Q: What does DFT-PBE give for a neutral Ta antisite on the Nb site (Ta_Nb) (site 1 of 3) in TaNb5N6 (space group Pmm2, No. 25) (24 atoms per supercell)?
A: The mean outward relaxation of the nearest neighbours around the defect is -0.009 angstrom and the largest host-atom relaxation distance is 0.010 angstrom.